DFT results

With evGW0@r2SCAN, we obtain for NaBaTiBiO₆ [F-43m] a calculated energy gap of 2.78 eV.

Calculations on a-B₃₇N₃₁C₂₇H₅ (mass density 2.925 g cm⁻³) with r2SCAN+rVV10 (remark: a learned potential made the glass; the glass is under strong stress) yield a minimum thermal conductivity at 300 K (Cahill-Pohl model) of 1.9 W/m·K, a Cahill-Pohl lower limit to the thermal conductivity at high T of 4.6 W/m·K, a compressional wave velocity of 13.4 km/s and a transverse speed of sound of 7.97 km/s.

With r2SCAN+rVV10, we obtain for C2/c Ta2O5(100) on Fm-3m HfO2(110) a work of interfacial separation of 2.00 J/m², a shortest interfacial contact distance of 1.99 Å and an interface dipole (ID) of 2.04 eV.

With WC, we obtain for CaAgZnSi₂ [I-4m2] a density of states within about 0.2 eV of the Fermi energy of 0.206 states/eV per atom.

With r2SCAN+rVV10, we obtain for Na2Tl3AgCl6 [C2/m] an electron density-of-states effective mass of 1.2 mₑ, a conduction band effective density of states N_c at 300 K of 3.4e+19 per cm³, an energy separation to the next conduction band of 0.84 eV, a m_h of 1.4 mₑ, a m*_DOS,h of 3.2 mₑ and a N_v at 300 K of 1.4e+20 per cm³.

Calculations on CaLaMg [I4mm] with hybrid DFT (HSE06) yield a calculated energy gap of 0.00 eV.

With hybrid DFT (HSE06), we obtain for Gd₅Pd₂O₁₂ [C2/m] a calculated energy gap of 0.00 eV.

Calculations on BeV₂O₆ [I4₁/acd] with DFT (r2SCAN) yield a volume per atom of 16.3 Å^3/atom.

Calculations on Y₂Fe₃Ir₂B₄ [Fmmm] with DFT (r2SCAN) yield a N(E_F) of 0.15 per eV per atom.

Calculations on the (101) surface of CaRuB [P4/nmm] (10.6 Å film) with hybrid DFT (HSE06) yield a workfunction of 3.92 eV.

Calculations on Nb₄WMn₅ [P4/mmm] with DFT (r2SCAN) yield a Nb 4d PDOS per atom integrated over occupied states of 4.3, an occupied Nb 4d band centre relative to E_F of -3.00 eV, a W 5d PDOS per atom integrated over occupied states of 4.9, an occupied W 5d band centre relative to E_F of -3.62 eV, a Mn 3d PDOS per atom integrated over occupied states of 5.9 and an occupied Mn 3d band centre relative to E_F of -2.22 eV.

Calculations on CdHgRu4P2 [C2/m] (2 + 2 superlattice) with DFT (LDA) (remark: doubtful: it includes the strain energy of another functional's geometry) yield a heat of formation of -0.28 eV per atom.

Calculations on the (P(In)–S(P)) defect complex in zinc-blende InP with DFT (r2SCAN) yield an E_bind (P(In)⁰ + S(P)⁺ → (P(In)–S(P))⁺, energy cost of separating the pair) of 0.92 eV.

With SevenNet-0 (machine-learned potential), we obtain for Al₄Zr₂C₅ [R-3m] (+1.5% [1-100] uniaxial strain, lateral dimensions fixed) a strain energy per atom of 2.704 meV/atom and a uniaxial normal stress (compression negative) of 4.691 GPa.

With DFT (r2SCAN), we obtain for La3Ga5O12 [Ia-3d] an electron band mass of 0.36 mₑ.

Calculations on Y₃Mg₂Ru [Cmmm] with DFT (r2SCAN) yield a first-neighbor distance r(Y–Ru) of 2.96 Å and a first-neighbor distance r(Y–Mg) of 3.06 Å.